First-principles data

Cu3Ge (space group Pm-3m); r2SCAN meta-GGA; formation energy: 0.0 eV per atom
tetragonal O7RuSnSr3 (space group I4mm, no. 107); r2SCAN meta-GGA; nearest neighbours (Ru–O): 1.99 Å; nearest neighbours (Sn–O): 1.99 Å; nearest neighbours (Sr–O): 2.42 Å
4H SiC (11-20) deposited on InGaN2 (010) [wurtzite (10-10)]; r²SCAN+rVV10; work of separation: 2.75 J/m²; shortest distance across: 1.58 Å; interface dipole: 0.74 eV
Nb4CuAg (space group P4mm); DFT (PBEsol); density of states within about 0.4 eV of the Fermi level: 0.809 states/eV per atom; highest zone-centre vibration of the computed cell: 245.9 cm⁻¹; energy of mixing from Nb2Cu and Nb2Ag in the P4/nmm structure: 6.886 meV/atom
tetragonal Al2CuO4 (space group I4_1/amd, no. 141), temperature: 300 K; r2SCAN meta-GGA; lattice thermal conductivity: 6.2 W/(m K); isotopically pure lattice thermal conductivity: 6.2 W/(m K); lattice thermal conductivity in 100 nm grains: 4.8 W/(m K); lattice thermal diffusivity: 2.0 mm²/s; isochoric heat capacity: 3.08 MJ/(m³ K); heat capacity weighted anharmonic linewidth percent of frequency: 2.6
orthorhombic AgGeS2 (space group Pmn2_1, no. 31); HSE06 hybrid DFT; calculated band gap: 0.0 eV
cubic AuCaSbSr (space group F-43m, no. 216); HSE06 hybrid DFT; electronic permittivity: 23.5; refractive index: 4.85; birefringence: 0.000; reflectance below the gap: 0.433; electronic polarisability: 23.5 Å³ per formula unit
tetragonal Mg2N4SiSn (space group I-4, no. 82), (001) plane strained biaxially by -4.5%, remaining dimensions unchanged; DSH; calculated band gap: 4.8 eV
Hf0.75Ti2.25Ni20B6 (space group Fm-3m, no. 225), configurationally random alloy; r2SCAN meta-GGA; mean nearest neighbour distances (Hf–Ni): 2.53 Å; mean nearest neighbour distances (Hf–B): 2.80 Å; mean nearest neighbour distances (Ti–Ni): 2.48 Å; mean nearest neighbour distances (Ti–B): 2.80 Å
Tl2HfSi3O9 (space group P63/m); r2SCAN meta-GGA; nearest neighbours (Si–O): 1.60 Å; nearest neighbours (Hf–O): 2.07 Å; nearest neighbours (Tl–O): 2.90 Å
tetragonal AuCl3Cs perovskite (space group I4/mmm, no. 139), temperature: 300 K; r²SCAN+rVV10; frequency below which heat is carried (50%): 31 cm-1; frequency below which heat is carried (90%): 90 cm-1
Rb2PbW3O12 (space group R-3m); HSE06 hybrid DFT; calculated band gap: 3.8 eV
YRu2Ge2B (space group P4/mmm); r2SCAN meta-GGA; nearest neighbours (Ru–B): 2.07 Å; nearest neighbours (Ge–Ge): 2.41 Å; nearest neighbours (Y–B): 2.72 Å
Zn0.875Cd0.125Se/Zn0.75Cd0.1875Mg0.0625Se on Zn0.875Cd0.125Se(001); HSE06 with spin–orbit coupling; electron barrier from the first layer into the second: -0.0641 eV; hole barrier from the first layer into the second: 0.0451 eV; calculated first layer's gap: 2.14 eV; calculated second layer's gap: 2.12 eV
rhombohedral NdSe2Tl (space group R-3m, no. 166); r²SCAN and r²SCAN+rVV10; static dielectric constant: 21
triclinic I2PdSe6 (space group P-1, no. 2), freestanding sheet, number of layers: 1; r²SCAN+D3(BJ)-ATM; cleavage energy: 0.3 J/m²
AlSi3 on amorphous HfO2; r²SCAN with HSE06 band edges (remark: a learned potential made the glass; doubtful); hole barrier: 4.437 eV
hexagonal AsNiSr (space group P6_3/mmc, no. 194); r2SCAN meta-GGA; magnetisation: 0.042 T; spin polarisation at Fermi level: -51 %
CrB-type CaSi, uniaxial strain ε = -1% along [100]; HSE06 hybrid DFT; lowest optical phonon at the zone centre (negative if imaginary): 145.8 cm⁻¹
Zr3Si (110) on a BiTaO4 (010) substrate; r²SCAN+rVV10 with HSE06 band edges (remark: this method failed a lab check: a barrier's change between two metals on one substrate); electron barrier: 1.22 eV; hole barrier: 2.99 eV
tetragonal ordered Mg0.75Zn0.25O (space group P4/mmm, no. 123); r2SCAN meta-GGA; gap slope with pressure: 32.9 meV/GPa; calculated gap slope with log volume: -5.70 eV; calculated least direct gap slope with log volume: -8.90 eV; hydrostatic bulk modulus: 173 GPa
monoclinic Bi3PtSn (space group C2/m, no. 12); r²SCAN+rVV10; interband ε2 (0.5 eV): 70; interband ε2 (0.75 eV): 58; interband ε2 (1 eV): 42; interband ε2 (1.25 eV): 41; interband ε2 (1.5 eV): 45; interband ε2 (2 eV): 34
monoclinic AlBrTe (space group C2/m, no. 12); r²SCAN+rVV10; field gradient Vzz (Br): 30.4 ×10²¹ V/m²; field gradient's asymmetry (Br): 0.02; quadrupole coupling size (Br): 227 MHz; highest NQR line (Br): 114 MHz
triclinic C18H10BrFNNiS10 (space group P1, no. 1); r²SCAN+rVV10; elastic constant (C45): -2.8 GPa; elastic constant (C46): 3.8 GPa; elastic constant (C56): -4.6 GPa